Computed values

crystal & space group & functional & result & experiment \\
\hline
Fe1 Na1 O2 & Ima2 & BEEF-vdW & formation energy -1.49 eV per atom & Fe1 Na1 O2 (phase not stated): formation enthalpy = -706.1 kJ/mol (298.15 K) \\
Sb1 Tc1 & P6$_{3}$/mmc & r2SCAN & density 9.12 g/cm³; cohesive energy 4.31 eV/atom; states at Fermi level 0.65 per eV per atom & - \\